According to r2SCANh, sodium hexatitanate [C2/m, monoclinic] has a net magnetic moment μ of 0.0 μB/atom.